We ran strained cells' levels (r2SCAN, without spin-orbit coupling) on arsenic telluride [#14] (temperature: 300, bands: hse06, carriers: holes, doping: 19) and found that its hole deformation potential is 2.6 eV.
When Ag2InAlO4 [P-3m1] is calculated with strained cells' levels (r2SCAN, without spin-orbit coupling), the hole deformation potential is 3.4 eV.
When ZnSrOSe [#186] is calculated with strained cells' levels (r2SCAN, without spin-orbit coupling), the hole deformation potential is 2.6 eV.
We ran strained cells' levels (r2SCAN, without spin-orbit coupling) on ordered CdTe0.75Se0.25 [#215] and found that its hole deformation potential is 1.9 eV.